r2SCAN run on AlIr5Zr2B2 (P4/mbm, No. 127) finished: number of 4d electrons per zirconium atom in filled states = 2.9, occupied Zr 4d band center relative to the Fermi level = -3.94 eV, number of 5d electrons per iridium atom in filled states = 7.9, occupied Ir 5d band center relative to the Fermi level = -4.07 eV, number of 3p electrons per aluminum atom in filled states = 2.3, occupied Al 3p band center relative to the Fermi level = -4.58 eV
r2SCAN run on In4GaBi (P4/mmm) finished: number of 5s electrons per indium atom in filled states = 1.3, occupied In 5s band center relative to the Fermi level = -4.50 eV, number of 5p electrons per indium atom in filled states = 1.7, occupied In 5p band center relative to the Fermi level = -3.73 eV, number of 4s electrons per gallium atom in filled states = 1.4, occupied Ga 4s band center relative to the Fermi level = -5.00 eV
r2SCAN run on W2Nb3Ta2 (C2/m, No. 12) finished: number of 5d electrons per tantalum atom in filled states = 3.9, occupied Ta 5d band center relative to the Fermi level = -1.92 eV, number of 4d electrons per niobium atom in filled states = 4.3, occupied Nb 4d band center relative to the Fermi level = -1.85 eV, number of 5d electrons per tungsten atom in filled states = 5.0, occupied W 5d band center relative to the Fermi level = -2.04 eV
r2SCAN run on Hf2AgTeO8 (Cmmm, No. 65) finished: number of 5p electrons per tellurium atom in filled states = 1.2, occupied Te 5p band center relative to the valence band maximum = -6.59 eV, number of 2p electrons per oxygen atom in filled states = 5.0, occupied O 2p band center relative to the valence band maximum = -3.39 eV
r2SCAN run on Ru11RhBa20O48 (Pm, No. 6) finished: number of 2p electrons per oxygen atom in filled states = 5.0, occupied O 2p band center relative to the Fermi level = -3.58 eV
r2SCAN run on BiTiSb (Ima2, No. 46) finished: number of 5s electrons per antimony atom in filled states = 1.7, occupied Sb 5s band center relative to the Fermi level = -9.50 eV, number of 5p electrons per antimony atom in filled states = 3.5, occupied Sb 5p band center relative to the Fermi level = -3.20 eV
r2SCAN run on In2LaCa (P4/mmm, No. 123) finished: number of 5p electrons per indium atom in filled states = 2.3, occupied In 5p band center relative to the Fermi level = -1.50 eV
r2SCAN+rVV10 run on Co3Sr2 (P-3m1, No. 164) finished: number of 3d electrons per cobalt atom in filled states = 7.8, occupied Co 3d band center relative to the Fermi level = -2.51 eV
r2SCAN+U+rVV10 run on VScTlCl6 (P-31c, No. 163) finished: number of 6s electrons per thallium atom in filled states = 2.0, occupied Tl 6s band center relative to the valence band maximum = -4.19 eV, number of 6p electrons per thallium atom in filled states = 0.7, number of 3d electrons per scandium atom in filled states = 1.5, number of 3d electrons per vanadium atom in filled states = 3.6, occupied V 3d band center relative to the valence band maximum = -0.86 eV
r2SCAN+rVV10 run on BiCa (C2/m, No. 12) finished: number of 6s electrons per bismuth atom in filled states = 1.9, occupied Bi 6s band center relative to the Fermi level = -10.68 eV, number of 6p electrons per bismuth atom in filled states = 4.3, occupied Bi 6p band center relative to the Fermi level = -2.13 eV
r2SCAN+U run on ScNi2Na3O6 (C2/m, No. 12) finished: number of 3d electrons per nickel atom in filled states = 8.1, occupied Ni 3d band center relative to the valence band maximum = -3.26 eV, number of 3d electrons per scandium atom in filled states = 1.2, occupied Sc 3d band center relative to the valence band maximum = -2.92 eV, number of 2p electrons per oxygen atom in filled states = 5.1, occupied O 2p band center relative to the valence band maximum = -2.45 eV
r2SCAN run on Sn3Ir2NiSc3 (P-62m, No. 189) finished: number of 5s electrons per tin atom in filled states = 1.4, occupied Sn 5s band center relative to the Fermi level = -8.15 eV, number of 5p electrons per tin atom in filled states = 3.0, occupied Sn 5p band center relative to the Fermi level = -3.45 eV
r2SCAN run on SmCsP4O12 (P21/c, No. 14) finished: number of 5p electrons per cesium atom in filled states = 6.0, occupied Cs 5p band center relative to the valence band maximum = -5.40 eV, number of 5d electrons per samarium atom in filled states = 1.1, occupied Sm 5d band center relative to the valence band maximum = -3.41 eV, number of 3p electrons per phosphorus atom in filled states = 1.1, occupied P 3p band center relative to the valence band maximum = -5.38 eV
r2SCAN run on orthorhombic ErP5O14 finished: number of 5d electrons per erbium atom in filled states = 1.1, occupied Er 5d band center relative to the valence band maximum = -3.70 eV, number of 3p electrons per phosphorus atom in filled states = 1.1, occupied P 3p band center relative to the valence band maximum = -5.91 eV, number of 2p electrons per oxygen atom in filled states = 5.0, occupied O 2p band center relative to the valence band maximum = -3.00 eV
r2SCAN run on MgAl2O4 (Cmcm) finished: number of 3p electrons per aluminum atom in filled states = 0.7, occupied Al 3p band center relative to the valence band maximum = -4.21 eV, number of 2p electrons per oxygen atom in filled states = 5.3, occupied O 2p band center relative to the valence band maximum = -2.74 eV
r2SCAN+rVV10 run on Tl2KBS3 (P21/m, No. 11) finished: number of 3p electrons per sulfur atom in filled states = 4.6, occupied S 3p band center relative to the valence band maximum = -2.50 eV
r2SCAN+U run on K3UF7 (I41/a) finished: number of 2p electrons per fluorine atom in filled states = 5.6, occupied F 2p band center relative to the valence band maximum = -4.54 eV
r2SCAN+rVV10 run on Ni3K2Te4 (Fmmm, No. 69) finished: number of 3p electrons per potassium atom in filled states = 6.0, occupied K 3p band center relative to the valence band maximum = -15.15 eV, number of 3d electrons per nickel atom in filled states = 9.0, occupied Ni 3d band center relative to the valence band maximum = -1.79 eV, number of 5s electrons per tellurium atom in filled states = 1.8, occupied Te 5s band center relative to the valence band maximum = -11.84 eV
r2SCAN run on ZnZr2Sc2 (I4/mmm, No. 139) finished: number of 3d electrons per scandium atom in filled states = 2.0, occupied Sc 3d band center relative to the Fermi level = -1.15 eV, number of 4d electrons per zirconium atom in filled states = 3.2, occupied Zr 4d band center relative to the Fermi level = -1.24 eV, number of 3d electrons per zinc atom in filled states = 9.9, occupied Zn 3d band center relative to the Fermi level = -7.22 eV
r2SCAN run on ZrZnInGa (Pmmm) finished: number of 5p electrons per indium atom in filled states = 2.3, occupied In 5p band center relative to the Fermi level = -3.91 eV, number of 4s electrons per gallium atom in filled states = 1.2, occupied Ga 4s band center relative to the Fermi level = -6.85 eV, number of 4p electrons per gallium atom in filled states = 2.4, occupied Ga 4p band center relative to the Fermi level = -3.56 eV
r2SCAN run on AuNb3Ta3 (P-1, No. 2) finished: number of 5d electrons per tantalum atom in filled states = 4.0, occupied Ta 5d band center relative to the Fermi level = -1.89 eV, number of 4d electrons per niobium atom in filled states = 4.3, occupied Nb 4d band center relative to the Fermi level = -1.81 eV, number of 5d electrons per gold atom in filled states = 9.4, occupied Au 5d band center relative to the Fermi level = -5.60 eV
r2SCAN run on CdNa2F4 (Pbam, No. 55) finished: number of 4d electrons per cadmium atom in filled states = 9.9, occupied Cd 4d band center relative to the valence band maximum = -4.84 eV, number of 2p electrons per fluorine atom in filled states = 5.8, occupied F 2p band center relative to the valence band maximum = -1.56 eV
r2SCAN run on CuPtSnS4 (Imma) finished: number of 3d electrons per copper atom in filled states = 9.7, occupied Cu 3d band center relative to the Fermi level = -2.85 eV, number of 5d electrons per platinum atom in filled states = 8.5, occupied Pt 5d band center relative to the Fermi level = -4.55 eV, number of 5s electrons per tin atom in filled states = 1.3, occupied Sn 5s band center relative to the Fermi level = -9.13 eV
r2SCAN+rVV10 run on Au3PdBa2Sb4 (P-4m2, No. 115) finished: number of 5p electrons per barium atom in filled states = 6.0, occupied Ba 5p band center relative to the Fermi level = -13.81 eV, number of 4d electrons per palladium atom in filled states = 9.5, occupied Pd 4d band center relative to the Fermi level = -2.79 eV, number of 5d electrons per gold atom in filled states = 9.7, occupied Au 5d band center relative to the Fermi level = -5.10 eV